According to r2SCAN+rVV10, orthorhombic SrBiS₃ [P2₁2₁2₁] has a hull distance of 0.0 meV atom⁻¹, an E_coh of 3.99 eV atom⁻¹, a mass per unit volume of 5.22 g/cm^3 and a spin-orbit-corrected formation energy per atom of -1.190 eV atom⁻¹. At the DFT (r2SCAN) level, tetragonal BaY₄Al₅ [P4/mmm] shows an electric field gradient Vzz at Ba of -11.5 ×10²¹ V/m², an EFG asymmetry parameter η at the Ba site of 0.00, an abs(CQ) for Ba of 65.7 MHz and a highest ν_NQR(Ba) of 32.8 MHz.